First-principles data

Within PET-OMat-S (machine-learned potential), Sm6Zn2CuAl3 [Cmmm] is found to have a bulk modulus B of 56 GPa.

Within r2SCAN, Na4P4O12·4H2O [P-1] is found to have a distance between the nearest hydrogen and oxygen atoms of 0.97 Å, a distance between the nearest phosphorus and oxygen atoms of 1.48 Å and a distance between the nearest sodium and oxygen atoms of 2.26 Å.

La2SeF4 [P42/mnm] was studied in r2SCAN, where its bulk-to-shear modulus ratio equals 2.60, its v_l equals 4.84 km s⁻¹, its transverse sound velocity equals 2.44 km s⁻¹, its v_m equals 2.74 km s⁻¹, its Debye temperature equals 319 K and its theoretical minimum κ_L equals 0.83 W/(m·K).

Within r2SCAN, Nb12In3Al [Pmmm, orthorhombic] is found to have a hyperbolic spectral bandwidth Δ(ħω) of 0.00 eV and a mean ε2 over 800–2500 nm (interband only, no Drude term) of 45.

Within r2SCAN, YZnAsO [P4/nmm, tetragonal] is found to have a bulk modulus B of 83 GPa.

Ag2TiTeO6 [R3, rhombohedral] was studied in r2SCAN, where its elastic stiffness constant C15 equals 0.9 GPa.

CdZn2S3 [Cc, monoclinic] (at 600 K) was studied in r2SCAN, where its cubic force at classical thermal amplitudes (% of harmonic) equals 29, its four-phonon share of heat-carrying phonon scattering in per cent equals 28 and its percent of lattice heat conduction due to interband phonon tunneling equals 4.

monoclinic AlNbO4 (+2% biaxial strain in the (001) plane) was studied in PET-MAD-S 1.6+D3(BJ) (machine-learned potential), where its energy difference ΔE with respect to the unstrained lattice equals 10.89 meV atom⁻¹ and its average in-plane normal stress (+ tensile, − compressive) equals 7.198 GPa.